First-principles data

Ta2Mn3Al (R-3m) by r2SCAN with spin-orbit coupling in second variation → r2SCAN m_orb at the site with the largest local moment -0.013 μB